Formula & Space group & Case & Theory & Remark & Result \\
\hline
double perovskite Ca2MnO6Re & - & - & r²SCAN+U & - & net moment 0.40 μB per atom \\
CCoNb3 & Cmcm & - & r2SCAN & - & largest spin moment within a sphere 1.35 μB \\
GeInPt & P4/nmm & (102) surface & r²SCAN+rVV10 & - & work function 4.66 eV \\
Y6PtSb2 & P-62m & 121Sb Mössbauer spectrum & r²SCAN+rVV10 & - & isomer shift against InSb (Sb) 1.75 mm/s; quadrupole coupling (Sb) 1.26 mm/s; field gradient Vzz (Sb) -2.89 ×10²¹ V/m²; field gradient's asymmetry (Sb) 0.00 \\
As2GeTe4 & R3m & - & r²SCAN+rVV10 & - & net moment 0.00 μB per atom \\
SiV & P213 & - & MACE-MPA-0 (machine-learned potential) & - & lowest optical phonon at the zone centre (negative if imaginary) 137.8 cm⁻¹ \\
Mg2AgSn & P21/m & - & r2SCAN & - & interband ε2 (0.5 eV) 68; interband ε2 (0.75 eV) 52; interband ε2 (1 eV) 34; interband ε2 (1.25 eV) 25; interband ε2 (1.5 eV) 23; interband ε2 (2 eV) 23 \\
BHf2In & R-3m & - & r2SCAN & - & mean interband ε2 from 800 to 2500 nm 21 \\
AlAuS2 & Pna21 & - & HSE06 & - & calculated least direct gap 3.74 eV; density 5.23 g/cm³; energy above competing phases 98 meV/atom \\
Sc3Se2Si & Immm & - & r2SCAN & - & elastic constant (C11) 150 GPa; elastic constant (C12) 29.9 GPa; elastic constant (C13) 63.2 GPa; elastic constant (C22) 208 GPa; elastic constant (C23) 31.8 GPa; elastic constant (C33) 147 GPa \\
BiAlGeO5 & C2/c & - & r2SCAN & - & mean electron mass 0.95 electron masses \\
β-Ga2O3 & C2/m & C on O's site next to In on Ga's site & r2SCAN & - & binding energy (positive if they attract) (C_O(+3) + In_Ga(0) → C_O–In_Ga(+3)) -0.09 eV; binding energy (positive if they attract) (C_O(0) + In_Ga(0) → C_O–In_Ga(0)) -0.20 eV; binding energy (positive if they attract) (C_O(-1) + In_Ga(0) → C_O–In_Ga(-1)) -0.25 eV; binding energy (positive if they attract) (C_O(-2) + In_Ga(0) → C_O–In_Ga(-2)) -0.06 eV \\
C7H15NaO7Te & P21 & - & r²SCAN+rVV10 & - & electron mass (along b) 0.94 m_e; electron mass (along a) 2.3 m_e \\
MgO5Ta2 & Pca21 & - & r2SCAN & - & calculated band gap 0.71 eV \\
ordered Mg0.25Cd0.25Zn0.5Se & P-42m & - & PBEsol & without LO-TO splitting & top optical phonon 296 cm⁻¹ \\
non-crystalline Ge39Se33S28 (at.%) & - & - & r²SCAN with HSE06's shift & a learned potential made the glass & refractive index at 1550 nm 2.588 \\
interface of InP0.6875As0.3125 with In0.75Ga0.25As0.625P0.375 on InP(001) & - & - & HSE06 with spin–orbit coupling & - & electron barrier from the first layer into the second -0.100 eV; hole barrier from the first layer into the second -0.100 eV; calculated first layer's gap 1.020 eV; calculated second layer's gap 0.820 eV \\
Ga2ZnZr & P4/mmm & - & r2SCAN & - & density 7.44 g/cm³; energy above competing phases -12 meV/atom; cohesive energy 3.74 eV/atom; states at Fermi level 0.22 per eV per atom \\
m-hafnia & - & In-Sc pair (In_Hf–Sc_Hf) & PBE0 & the host may rearrange around In_Hf–Sc_Hf(+1) & transition level above valence band (+1/0) 0.75 eV \\
Al3PSb2 & Pmm2 & on the lattice of Ga3PSb2 & HSE06 & - & calculated smallest direct gap 1.031 eV \\
S4TaY & C2/c & - & r²SCAN+rVV10 & - & cohesive energy with spin-orbit coupling 5.61 eV/atom \\
Ca2HfN4Sn & R-3m & - & TASK & - & calculated excess of the least direct gap over the band gap in TASK 0.68 eV \\
Ag2CuZn6 & C2/c & - & r2SCAN & - & resistivity times mean free path along worst axis 16.0 ×10⁻¹⁶ Ω m² \\
Ba3BiO6Sr & R-3 & - & r2SCAN & - & rms displacement along one axis at 298 K (Ba) 0.095 Å; rms displacement along one axis at 298 K (Sr) 0.091 Å; rms displacement along one axis at 298 K (Bi) 0.077 Å; rms displacement along one axis at 298 K (O) 0.117 Å \\